Computed values

Formula; Symmetry; Case; Theory; Remark; Result
CsIClF; R3m, no. 160; -; r2SCAN+rVV10; -; "computed direct band gap 3.00 eV; computed E_gap with SO coupling 2.68 eV"
TeSe₃O; P1, no. 1; -; r2SCAN with spin–orbit coupling; The undoped crystal's own electrons and holes change the coefficient by 10 μV/K or more up to 10¹⁸ per cm³ at 900 K, and the second set's often at heavier doping and lower temperature too. Those values hang on the gap, and on giving electrons and holes the same relaxation time. r2SCAN usually makes a gap too narrow. HSE06 gives these bands a gap of 1.70 eV; "ni(600 K) 9e+14 cm^-3; ni(900 K) 1.1e+17 cm^-3"
Ag6GaAl; R-3; -; r2SCAN meta-GGA; -; "unscreened Drude plasma energy 6.09 eV; lowest of the three principal unscreened plasma energies 5.85 eV; −ε1/ε2 at 633 nm 1.2; solar-weighted absorptance of an optically thick sample 23 %; T_vis of a 10 nm film 28 %; spectral extent of optical hyperbolicity 0.00 eV"
Ga2Te5; I4/m; -; DFT (PBEsol); -; "lowest zone-center optical phonon frequency (negative if imaginary) 60.07 1/cm; isotropic average of the lattice thermal conductivity tensor at 300 K 2.469 W m⁻¹ K⁻¹; phonon thermal conductivity perpendicular to the c-axis at 300 K 2.199 W m⁻¹ K⁻¹; lattice thermal conductivity in the c direction at 300 K 3.007 W m⁻¹ K⁻¹; isotropic average of the lattice thermal conductivity tensor at 300 K in the absence of isotopic disorder 2.513 W m⁻¹ K⁻¹"
β-Y2Si2O7; C2/m; N on O's site, site 2c at 0 0 0.5; r2SCAN with HSE06 band edges; -; luminescence band width at 300 K for capture of an electron by the defect with charge 0 0.76 eV
Cu₂VTeS₃; Cm, no. 8; -; PBEsol+DMFT; -; "maximum dynamically screened moment of a d shell in the paramagnetic state 0.032 μ_B; largest instantaneous d-shell magnetic moment 1.762 μ_B; quasiparticle mass enhancement 1.019"
Sc₂W; I4/mmm, no. 139; same cell size and shape as U₂W; HSE03; -; "N(E) within ~0.2 eV of EF 1.064 states/eV per atom; Fermi-surface average of vF 2.965 10⁵ m/s"
NbSb₂; C2/m, no. 12; -; r2SCAN meta-GGA; -; computed energy band gap 0.00 eV